Computed values

According to optB88-vdW, B2 MgAu [Pm-3m] has an E_f of -0.64 eV/atom.
At the r2SCAN+U level, monoclinic TiMnF7 [C2/c] (remark: the magnetic order is undecided) shows a net magnetic moment μ of 0.00 μB/atom.
At the r2SCAN level, tetragonal Li2NaAsS4 [I-42m] shows a D_calc of 2.37 g cm⁻³, a decomposition energy ΔEd (compound minus competing phases) of -14 meV atom⁻¹ and a cohesive energy per atom of 3.32 eV/atom.
At the HSE06 level, trigonal Cu4LuSe2I3 [P3m1] shows a theoretical minimum vertical gap between the valence and conduction bands of 1.74 eV, a D_calc of 6.20 g cm⁻³ and a decomposition energy ΔEd (compound minus competing phases) of 18 meV atom⁻¹.
According to r2SCAN, orthorhombic CoMn2H7 [Imm2] has a highest magnetic moment on any atom of 3.38 μ_B, a net magnetization of 0.00 T and a FM stabilisation energy against the most favourable competing order of -166 meV per magnetic atom.
According to the learned potential PET-MAD, at its own relaxed structure and not DFT's, tetragonal IrPaTh2As2 [P4/nmm] has a relaxed volume (MLIP only) of 25.38 Å³ per atom, a MLIP formation energy of the MLIP-relaxed structure of -1.343 eV/atom and an energy above the hull after geometry optimization with a machine-learning force field alone of 153 meV atom⁻¹.
According to r2SCAN, hexagonal LuLiH3 [P6_3/mmc] has an E_f of -0.53 eV/atom.
According to PBE+D3(BJ), a sheet of Sb2S3 [C2/m] (2 layers) has a mean NN distance of 2.508 Å, a separation of the outermost nuclei along the surface normal of 15.62 Å and an avg. interlayer spacing of 9.007 Å.